Calculated properties

Q: What does r²SCAN+rVV10 with HSE06 band edges give for a Te vacancy defect (VTe) in cubic ordered Cd0.25Zn0.75Te (space group #215)?
A: The ZPL energy for hole capture by the +1 charge state is 1.10 eV, the d_FC (hole capture, initial charge state +1) is 0.90 eV, the average phonon energy ⟨ħω⟩ for hole trapping at a defect of charge +1 is 9 meV, the lower bound on the Huang–Rhys factor S for hole capture in charge state +1 is 104.0 and the classical barrier ΔE_b for non-radiative hole capture in the +1 charge state is 0.01 eV.

Q: What does r²SCAN with HSE06 band edges give for a N dopant on an O site (NO) in rhombohedral Sr3ZnPdO6 (space group #167)?
A: The ZPL energy for hole capture by the -1 charge state is 2.15 eV, the d_FC (hole capture, initial charge state -1) is 0.68 eV, the average phonon energy ⟨ħω⟩ for hole trapping at a defect of charge -1 is 47 meV, the lower bound on the Huang–Rhys factor S for hole capture in charge state -1 is 14.5, the classical barrier ΔE_b for non-radiative hole capture in the -1 charge state is 0.80 eV and the emission maximum assuming radiative hole capture by a center of charge -1 is 1.47 eV.

Task: estimate the r²SCAN+rVV10 with HSE06 band edges result for a Te-on-Bi antisite defect (TeBi) in monoclinic BiSbTe3 (space group #10) (remark: further charges may be stable).
Answer: zero-phonon line for electron capture in charge state 0 0.35 eV, Franck–Condon shift for electron capture at charge 0 0.30 eV, mean phonon energy ħω for electron capture at q = 0 8 meV, lower bound to the Huang-Rhys S factor for electron capture at a centre in charge state 0 35.2 and classical barrier for electron capture by multiphonon emission at a center of charge 0 0.00 eV

Q: What does r²SCAN with HSE06 band edges give for a N dopant on a S site (NS) in wurtzstannite Cu2ZnSnS4 (site 2a at 0 0.67 0.38) (remark: further charges may be stable)?
A: The zero-phonon line for electron capture in charge state 0 is 0.75 eV, the Franck–Condon shift for electron capture at charge 0 is 0.12 eV, the free-to-bound emission peak (radiative electron capture, initial q = 0) is 0.64 eV and the PL band width W(300 K) for electron capture by the 0 state is 0.18 eV.

Q: What does r²SCAN+rVV10 with HSE06 band edges give for Sn on Te's site in SnTe (space group Pnma)?
A: The ZPL energy for hole capture by the -1 charge state is 0.25 eV, the d_FC (hole capture, initial charge state -1) is 0.15 eV, the average phonon energy ⟨ħω⟩ for hole trapping at a defect of charge -1 is 9 meV, the lower bound on the Huang–Rhys factor S for hole capture in charge state -1 is 17.8 and the classical barrier ΔE_b for non-radiative hole capture in the -1 charge state is 0.01 eV.

Task: estimate the DD-RSH-CAM result for a Mn dopant on a B site (MnB) in hexagonal BN.
Answer: ZPL energy for hole capture by the -1 charge state 3.46 eV, d_FC (hole capture, initial charge state -1) 0.50 eV, average phonon energy ⟨ħω⟩ for hole trapping at a defect of charge -1 119 meV, lower bound on the Huang–Rhys factor S for hole capture in charge state -1 4.2, classical barrier ΔE_b for non-radiative hole capture in the -1 charge state 4.35 eV and emission maximum assuming radiative hole capture by a center of charge -1 2.96 eV

Task: estimate the r²SCAN with HSE06 band edges result for a Ca vacancy defect (VCa) in triclinic CaGe2O5 (space group #2).
Answer: zero-phonon line for electron capture in charge state -1 2.98 eV, mean phonon energy ħω for electron capture at q = -1 62 meV and free-to-bound emission peak (radiative electron capture, initial q = -1) 1.88 eV

Task: estimate the r²SCAN+rVV10 with HSE06 band edges result for a Sn vacancy defect (VSn) in monoclinic Ag2HgSnTe2S2 (space group #5) (remark: further charges may be stable).
Answer: ZPL energy for hole capture by the -2 charge state 0.42 eV, d_FC (hole capture, initial charge state -2) 0.09 eV, emission maximum assuming radiative hole capture by a center of charge -2 0.33 eV and free-to-bound emission linewidth at 300 K (hole capture in charge state -2) 0.16 eV

Q: What does r²SCAN with HSE06 band edges give for a Ni dopant on a Nb site (NiNb) in fergusonite LuNbO4 (remark: further charges may be stable)?
A: The ZPL energy for hole capture by the -3 charge state is 3.20 eV, the d_FC (hole capture, initial charge state -3) is 0.79 eV, the average phonon energy ⟨ħω⟩ for hole trapping at a defect of charge -3 is 57 meV, the lower bound on the Huang–Rhys factor S for hole capture in charge state -3 is 13.9, the classical barrier ΔE_b for non-radiative hole capture in the -3 charge state is 1.82 eV and the emission maximum assuming radiative hole capture by a center of charge -3 is 2.41 eV.

Q: What does r²SCAN with HSE06 band edges give for a Ho dopant on a Mg site (HoMg) in orthorhombic Mg2(SeO3)F2 (space group #62)?
A: The ZPL energy for hole capture by the -1 charge state is 4.34 eV, the d_FC (hole capture, initial charge state -1) is 1.37 eV, the average phonon energy ⟨ħω⟩ for hole trapping at a defect of charge -1 is 53 meV, the lower bound on the Huang–Rhys factor S for hole capture in charge state -1 is 26.0, the classical barrier ΔE_b for non-radiative hole capture in the -1 charge state is 1.60 eV and the emission maximum assuming radiative hole capture by a center of charge -1 is 2.97 eV.

Task: estimate the HSE06 result for interstitial O in Ge3SiO8 (space group P3221).
Answer: ZPL energy for hole capture by the -1 charge state 3.62 eV and d_FC (hole capture, initial charge state -1) 2.89 eV

Task: estimate the r²SCAN with HSE06 band edges result for a Mo dopant on a vanadium site (Mo_{V}) in orthorhombic LiVO2(TeO3) (space group #19) (remark: further charges may be stable).
Answer: ZPL energy for hole capture by the 0 charge state 2.50 eV, d_FC (hole capture, initial charge state 0) 0.89 eV, average phonon energy ⟨ħω⟩ for hole trapping at a defect of charge 0 67 meV, classical barrier ΔE_b for non-radiative hole capture in the 0 charge state 0.72 eV and free-to-bound emission linewidth at 300 K (hole capture in charge state 0) 0.62 eV